DFT results

Calculations on Cd3Te2Se (Imm2, No. 44) (start: r²SCAN, carriers: holes) with G0W0 from r2SCAN yield a hole mass by G0W0, in the lightest direction of 0.25 mₑ, a hole mass by G0W0, in the heaviest direction of 0.97 mₑ, an assured density-of-states mass of the holes by G0W0 of 0.47 mₑ, a complexity factor of the holes by G0W0 of 1.0 and an assured complexity factor of the holes by G0W0 of 1.0.